First-principles data

Q: What does r2SCAN give for Tm2S3 (space group Pnma)?
A: The unit cell volume (Z = 4) is 412.0 Å³.

Q: What does PBEsol give for MoPd4 (space group I4/m)?
A: The conventional cell volume (10 atoms) is 145.0 Å³.

Task: estimate the PBEsol result for Ta2GeSi3 (space group Amm2).
Answer: volume of the unit cell 177.2 Å³ and number of formula units Z 2

Q: What does rVV10 give for C6H8Al2O4 (space group P-1)?
A: The unit-cell volume is 196.3 Å³ and the number of formula units Z is 1.